{"formula": "Ba8Sb5Cl", "sg": "I-4", "xc": "r2SCAN+rVV10", "ΔE_f [eV atom⁻¹]": -1.51}
{"formula": "K2Li2SeTe", "sg": "P4mm", "xc": "mBJ", "direction-averaged hole mass m_h (harmonic mean) [m₀]": 1.222}
{"formula": "potassium metatitanate (K2TiO3)", "sg": "Cmcm", "case": "point defect Ba_K", "xc": "r2SCAN with HSE06 band edges", "remark": "further charges may be stable", "zero-phonon line energy E_ZPL for capture of a hole by the defect with charge 0 [eV]": 4.19, "reorganization energy for hole capture by the q = 0 defect [eV]": 0.96, "mean phonon energy E_ph for capture of a hole by the 0 charge state [meV]": 74, "lower bound on the Huang–Rhys factor S for hole capture in charge state 0": 13.1, "classical barrier for nonradiative hole capture in charge state 0 [eV]": 2.71, "emission peak energy for radiative hole capture in charge state 0 [eV]": 3.23}
{"formula": "HfTiSe2Te2", "sg": "Pm", "case": "+0.5% biaxial strain in the (100) plane", "xc": "PBEsol+DMFT", "largest long-lived d-shell local moment in the paramagnetic state [Bohr magnetons]": 0.118, "largest instantaneous d-shell magnetic moment [Bohr magnetons]": 1.497, "quasiparticle mass enhancement": 1.125}
{"formula": "Na2MgSe2", "sg": "Ibam", "xc": "r2SCAN+rVV10", "11 component of the elastic stiffness tensor in Voigt notation [GPa]": 51.8, "12 component of the elastic stiffness tensor in Voigt notation [GPa]": 27.3, "13 component of the elastic stiffness tensor in Voigt notation [GPa]": 12.5, "22 component of the elastic stiffness tensor in Voigt notation [GPa]": 51.7, "23 component of the elastic stiffness tensor in Voigt notation [GPa]": 18.8, "33 component of the elastic stiffness tensor in Voigt notation [GPa]": 41.7}
{"formula": "HHgCl3", "sg": "P-1", "case": "at p = 1.5 GPa", "xc": "r2SCAN+D3(BJ)", "lowest zone-centre optic mode frequency (negative when imaginary) [cm-1]": 21.34}
{"formula": "Sr2CoO4", "sg": "I4/mmm", "xc": "HSE06", "largest absolute integrated magnetization in any Co atomic sphere [Bohr magnetons]": 2.61, "largest absolute integrated magnetization in any O atomic sphere [Bohr magnetons]": 0.10}
{"formula": "TaNb12Sb3", "sg": "Pmmm", "xc": "r²SCAN", "width of the hyperbolic region [eV]": 0.00, "average interband ε₂ between 800 and 2500 nm": 64}
{"formula": "AgZn2Ga", "sg": "R3m", "case": "(11-20) surface, 7.3 Å thick film", "xc": "HSE06", "DOS near E_F (about ±0.2 eV) [states/eV per atom]": 0.272}
{"formula": "K2LiScI2Br4", "sg": "I4/m", "case": "+1.5% isotropic strain within the (110) plane", "xc": "r²SCAN", "calculated energy band gap [eV]": 3.24}
{"formula": "Rb4Cu2SbP", "sg": "Amm2", "xc": "r2SCAN with spin–orbit coupling", "r2SCAN E_g w/ SOC [eV]": 1.33}
{"formula": "Pb2Sn2SeSTe2", "sg": "Pm", "xc": "r²SCAN", "remark": "doubtful", "electron effective mass m* [m₀]": 0.22}
{"formula": "Na2Al(OH)4Cl", "sg": "P4/nmm", "xc": "r²SCAN", "1D u_rms(Na) at 0 K [Å]": 0.071, "1D u_rms(Al) at 0 K [Å]": 0.052, "1D u_rms(O) at 0 K [Å]": 0.068, "1D u_rms(H) at 0 K [Å]": 0.147, "1D u_rms(Cl) at 0 K [Å]": 0.064}
{"formula": "NbSe2Br2", "sg": "P-1", "case": "hole carriers", "xc": "HSE06 with spin–orbit coupling", "thermoelectric power (TEP) at 300 K with doping of 1e+18 per cubic centimetre [μV/K]": 630, "thermoelectric power (TEP) at 300 K with doping of 1e+19 per cubic centimetre [μV/K]": 432, "thermoelectric power (TEP) at 300 K with doping of 1e+20 per cubic centimetre [μV/K]": 237, "thermoelectric power (TEP) at 300 K with doping of 1e+21 per cubic centimetre [μV/K]": 74}
{"formula": "LaCF", "sg": "C2/m", "case": "(100) surface, outermost layer F, subsurface La", "xc": "r²SCAN", "scalar surface stress ½ Tr f (positive if tensile) [N/m]": 0.6}
{"formula": "NbMoC", "sg": "Fdd2", "xc": "r²SCAN", "ρλ product along the least favorable axis [×10⁻¹⁶ Ω m²]": 17.4}
{"formula": "La3IrIn3Sn2", "sg": "P-62m", "xc": "r²SCAN", "Im ε_inter at ħω = 3 eV": 20, "Im ε_inter at ħω = 5 eV": 7.2}
{"formula": "C18H16FNO2", "sg": "P21", "xc": "r2SCAN+rVV10 shifted to the HSE06 gap", "RI (long-wavelength limit)": 1.79, "electronic dielectric constant": 3.21, "n at 589 nm": 1.86, "long-wavelength birefringence": 0.414, "birefringence Δn at 589 nm": 0.486, "Abbe number": 16}
{"formula": "glassy HfO2-MgO-Lu2O3 (24.7 mol% MgO and 3.1 mol% Lu2O3, balance HfO2)", "xc": "r²SCAN", "remark": "a learned potential made the glass", "ε_s": 17.851}
{"formula": "La2InSi2", "sg": "Pbam", "case": "(110) surface, outermost layer In, subsurface Si", "xc": "r²SCAN", "work function φ [eV]": 3.21}
{"formula": "Cu2MgO4", "sg": "I41/a", "case": "point defect O_i", "xc": "r2SCAN with HSE06 band edges", "PL FWHM (300 K, electron capture, initial charge +1) [eV]": 0.45}
{"formula": "ordered Cd0.6Hg0.4Se", "sg": "R3m", "case": "+1% isotropic strain within the (10-10) plane", "xc": "vdW-DF3-opt2", "lowest zone-centre optic mode frequency (negative when imaginary) [cm-1]": 16.75}
{"formula": "K3CrPu2Se6", "sg": "C2/m", "xc": "r2SCAN+rVV10", "m_h* along b [m₀]": 0.36, "hole effective mass m_h* at 4° from [100] [m₀]": 0.76, "hole effective mass at 4° from the normal to the ab plane [m₀]": 9.3}
{"formula": "Li2PdI6", "case": "point defect Mg_Li in a sheet, on 1 of 8 sublattice sites", "xc": "TM", "work function φ [eV]": 5.39}